Computed values

1. Ga2SbTe4Cl7 (space group P21/c), 121Sb Mössbauer spectrum: r2SCAN+rVV10 antimony isomer shift referenced to InSb -4.97 mm/s, Sb Mössbauer quadrupole coupling constant e²qQ 8.74 mm/s, main component Vzz of the EFG tensor at Sb -19.9 ×10²¹ V/m², electric field gradient asymmetry η at the antimony nucleus 0.38
2. Zr5InSb2 (space group I4/mcm, #140), 121Sb Mössbauer spectrum: DFT (r2SCAN) antimony isomer shift referenced to InSb 2.23 mm/s, Sb Mössbauer quadrupole coupling constant e²qQ -5.44 mm/s, main component Vzz of the EFG tensor at Sb 12.4 ×10²¹ V/m², electric field gradient asymmetry η at the antimony nucleus 0.72
3. Sr2CaSbO6 (space group C2/m, #12), 121Sb Mössbauer spectrum: DFT (r2SCAN) antimony isomer shift referenced to InSb 8.51 mm/s, Sb Mössbauer quadrupole coupling constant e²qQ 0.48 mm/s, main component Vzz of the EFG tensor at Sb -1.09 ×10²¹ V/m², electric field gradient asymmetry η at the antimony nucleus 0.56
4. AuSb2 (space group P-3m1, #164), 121Sb Mössbauer spectrum: r2SCAN+rVV10 antimony isomer shift referenced to InSb -2.09 mm/s, Sb Mössbauer quadrupole coupling constant e²qQ -1.26 mm/s, main component Vzz of the EFG tensor at Sb 2.88 ×10²¹ V/m², electric field gradient asymmetry η at the antimony nucleus 0.00
5. Ni2ZrSb (space group P63/mmc), 121Sb Mössbauer spectrum: DFT (r2SCAN) antimony isomer shift referenced to InSb 3.27 mm/s, Sb Mössbauer quadrupole coupling constant e²qQ -0.82 mm/s, main component Vzz of the EFG tensor at Sb 1.87 ×10²¹ V/m², electric field gradient asymmetry η at the antimony nucleus 0.00
6. Ba2Au4Sn3Sb (space group P-4m2, #115), 121Sb Mössbauer spectrum: DFT (r2SCAN) antimony isomer shift referenced to InSb -1.68 mm/s, Sb Mössbauer quadrupole coupling constant e²qQ 6.60 mm/s, main component Vzz of the EFG tensor at Sb -15.1 ×10²¹ V/m², electric field gradient asymmetry η at the antimony nucleus 0.00
7. Tl3Sc2SbSe6 (space group C2/m, #12), 121Sb Mössbauer spectrum: r2SCAN+rVV10 antimony isomer shift referenced to InSb -7.59 mm/s, Sb Mössbauer quadrupole coupling constant e²qQ 1.57 mm/s, main component Vzz of the EFG tensor at Sb -3.58 ×10²¹ V/m², electric field gradient asymmetry η at the antimony nucleus 0.16
8. Rb3Sb2Br9 (space group P-3m1, #164), 121Sb Mössbauer spectrum: r2SCAN+rVV10 antimony isomer shift referenced to InSb -8.70 mm/s, Sb Mössbauer quadrupole coupling constant e²qQ 1.64 mm/s, main component Vzz of the EFG tensor at Sb -3.75 ×10²¹ V/m², electric field gradient asymmetry η at the antimony nucleus 0.00
9. Pb3Sb2Te2S4 (space group R-3m), 121Sb Mössbauer spectrum: r2SCAN+rVV10 antimony isomer shift referenced to InSb -7.00 mm/s, Sb Mössbauer quadrupole coupling constant e²qQ 0.85 mm/s, main component Vzz of the EFG tensor at Sb -1.94 ×10²¹ V/m², electric field gradient asymmetry η at the antimony nucleus 0.00
10. Tl3Sb2AsTe6 (space group C2/m, #12), 121Sb Mössbauer spectrum: r2SCAN+rVV10 antimony isomer shift referenced to InSb -6.70 mm/s, Sb Mössbauer quadrupole coupling constant e²qQ 0.55 mm/s, main component Vzz of the EFG tensor at Sb -1.26 ×10²¹ V/m², electric field gradient asymmetry η at the antimony nucleus 0.16
11. Pd8SnSb2 (space group C2/m, #12), 121Sb Mössbauer spectrum: DFT (r2SCAN) antimony isomer shift referenced to InSb 1.34 mm/s, Sb Mössbauer quadrupole coupling constant e²qQ 3.22 mm/s, main component Vzz of the EFG tensor at Sb -7.34 ×10²¹ V/m², electric field gradient asymmetry η at the antimony nucleus 0.73
12. Mg15Sb (space group P-6m2, #187), 121Sb Mössbauer spectrum: DFT (r2SCAN) antimony isomer shift referenced to InSb -1.07 mm/s, Sb Mössbauer quadrupole coupling constant e²qQ -2.54 mm/s, main component Vzz of the EFG tensor at Sb 5.80 ×10²¹ V/m², electric field gradient asymmetry η at the antimony nucleus 0.00